- CaAsP (C2), at 300 K: r²SCAN lattice thermal conductivity along the a axis 4.6 W/mK, lattice thermal conductivity along the b axis 2.9 W/mK, LTC along the c-axis 4.1 W/mK
- La(CO3)(OH) (P212121), at 300 K: r²SCAN LTC along the c-axis 1.4 W/mK
- CrAsS3 (#62), temp. 300 K: r2SCAN+rVV10 lattice contribution to the thermal conductivity 6.5 W/mK, lattice thermal conductivity κ_pure of isotopically pure material 6.5 W/mK, lattice thermal conductivity at a grain size of 100 nm 4.7 W/mK, thermal diffusivity of the lattice 3.4 mm²/s, volumetric heat capacity at constant volume 1.90 MJ/(m³ K), heat-capacity-weighted relative anharmonic linewidth (% of phonon frequency) 1.2
- Ba4In2Se2S5 (#127), temp. 600 K: r2SCAN+rVV10 lattice contribution to the thermal conductivity 0.74 W/mK, lattice thermal conductivity κ_pure of isotopically pure material 0.74 W/mK, lattice thermal conductivity at a grain size of 100 nm 0.64 W/mK, thermal diffusivity of the lattice 0.51 mm²/s, volumetric heat capacity at constant volume 1.44 MJ/(m³ K), heat-capacity-weighted relative anharmonic linewidth (% of phonon frequency) 5.2
- rhombohedral gadolinium chromium borate, temp. 600 K: r2SCAN+U lattice contribution to the thermal conductivity 4.0 W/mK, lattice thermal conductivity κ_pure of isotopically pure material 4.1 W/mK, lattice thermal conductivity at a grain size of 100 nm 3.5 W/mK, thermal diffusivity of the lattice 1.1 mm²/s, volumetric heat capacity at constant volume 3.56 MJ/(m³ K), heat-capacity-weighted relative anharmonic linewidth (% of phonon frequency) 2.4
- SrCaZnBi2 (#36), temp. 600 K: r2SCAN+rVV10 lattice contribution to the thermal conductivity 0.70 W/mK, lattice thermal conductivity κ_pure of isotopically pure material 0.70 W/mK, lattice thermal conductivity at a grain size of 100 nm 0.59 W/mK, thermal diffusivity of the lattice 0.52 mm²/s, volumetric heat capacity at constant volume 1.34 MJ/(m³ K), heat-capacity-weighted relative anharmonic linewidth (% of phonon frequency) 5.5
- BaCaCdSb2 (#36), temp. 600 K: r2SCAN+rVV10 lattice contribution to the thermal conductivity 0.86 W/mK, lattice thermal conductivity κ_pure of isotopically pure material 0.86 W/mK, lattice thermal conductivity at a grain size of 100 nm 0.71 W/mK, thermal diffusivity of the lattice 0.69 mm²/s, volumetric heat capacity at constant volume 1.25 MJ/(m³ K), heat-capacity-weighted relative anharmonic linewidth (% of phonon frequency) 3.8